Simulation summary

Within PET-MAD-S 1.6 (machine-learned potential), InGaAs2 in Cm is found to have a conventional cell volume of 612.6 Å³ and a number of atoms in the cell of 24. BP in P63/mmc was studied in rVV10, where its conventional cell volume (4 atoms) equals 66.33 Å³. Sc4As3S in No. 65 was studied in r2SCAN+SOC, where its conventional cell volume (Z = 2) equals 317.2 Å³. Ca2Y2O4IBr in No. 99 was studied in r²SCAN, where its conventional cell volume equals 412.5 Å³ and its number of formula units Z equals 2. Within MACE-MPA-0 (machine-learned potential), CrAl3 in I4/mmm (remark: not the ground state) is found to have a conventional cell volume of 232.2 Å³, a number of formula units Z of 4 and a volume per atom of 14.51 Å³. LaCoAl6 in No. 123 was studied in r2SCAN+rVV10, where its conventional cell volume equals 147.2 Å³ and its number of formula units Z equals 1. TiNiSi2 in No. 129 was studied in r2SCAN+SOC, where its conventional cell volume equals 105.8 Å³, its number of formula units Z equals 2 and its volume per atom equals 13.23 Å³. Within r²SCAN, ZrAgAl in P-62m is found to have a conventional cell volume (Z = 3) of 168.3 Å³.